Computed values

* InS$_{6}$Sm$_{3}$ in #58: r2SCAN shear modulus G 40.5 GPa, Young's modulus 105 GPa, lateral contraction ratio ν 0.29, density 5.63 g cm⁻³, bulk modulus B 83.4 GPa, Ranganathan–Ostoja-Starzewski anisotropy index 0.08
* MgNa$_{2}$Te$_{2}$ in #72: r2SCAN+rVV10 shear modulus G 10 GPa, Young's modulus 26 GPa
* BaIrSi in #198: r2SCAN shear modulus G 20 GPa, Young's modulus 56 GPa
* Zr2Ni4GaSb in P-3m1: r2SCAN shear modulus G 73.8 GPa, Young's modulus 192 GPa, lateral contraction ratio ν 0.30, density 8.35 g cm⁻³, bulk modulus B 160 GPa, Ranganathan–Ostoja-Starzewski anisotropy index 0.08